PBE gives Ba2AlTaO6 (barium aluminum tantalate) (space group Fm-3m, cubic) a volume of the unit cell (40 atoms) of 522.7 Å³ and a volume per atom of 13.07 Å³. r2SCAN+rVV10 gives C20H22CuN4O8 (space group P-1) a unit cell volume (55 atoms) of 476.9 Å³. r2SCAN+rVV10 predicts that CsOH (cesium hydroxide) (space group Cmc2_1, orthorhombic) has a unit cell volume (Z = 4) of 213.8 Å³. SevenNet-0+D3(BJ) (machine-learned potential) gives NaIO3 (sodium iodate) (space group R3m, rhombohedral) a unit cell volume (hexagonal axes) of 252.9 Å³, a number of atoms in the cell of 15 and a volume per atom of 16.86 Å³. r²SCAN gives Ca2RuSi2 (space group Immm, orthorhombic) a cell volume (10 atoms) of 200.9 Å³. PET-OMAD-S (machine-learned potential) predicts that Pb3C2Ge (space group I-4m2, tetragonal) has a unit cell volume (12 atoms) of 267.1 Å³ and a volume per atom of 22.26 Å³. r²SCAN gives BaSnZr2O6 (space group Cmcm, orthorhombic) a cell volume V (Z = 4) of 590.4 Å³. PET-OMat-S (machine-learned potential) gives LaAg3Au (space group Imm2, orthorhombic) a unit cell volume (10 atoms) of 223.0 Å³. r²SCAN predicts that BaS (barium sulfide) (space group P6_3/mmc, hexagonal) has a cell volume of 396.4 Å³ and a number of formula units Z of 6. PET-OMat-S (machine-learned potential) predicts that Ca2AgIn (space group P4/mmm, tetragonal) has a cell volume V (Z = 1) of 109.7 Å³ and a volume per atom of 27.43 Å³. r²SCAN predicts that Eu2CoRhN2 (space group Pmmm) has a unit-cell volume (Z = 1) of 98.76 Å³. PET-OMAD-S (machine-learned potential) gives Sc2AlN3 (space group Pmmm, orthorhombic) a volume of the unit cell of 123.7 Å³, a number of formula units Z of 2 and a volume per atom of 10.30 Å³. HSE06 predicts that hexagonal La2O2S (space group P-3m1) has a cell volume V of 98.40 Å³, a number of formula units Z of 1 and a volume per atom of 19.68 Å³. HSE06 predicts that CsBe2Br2F3 (space group P-3m1) has a unit cell volume (Z = 1) of 213.0 Å³. PBEsol gives WMoPd4 (space group P4/mmm, tetragonal) a unit-cell volume of 88.19 Å³ and a number of formula units Z of 1. PBEsol predicts that HfZr2TiO8 (space group I-42m) has a unit-cell volume (24 atoms) of 259.9 Å³ and a volume per atom of 10.83 Å³.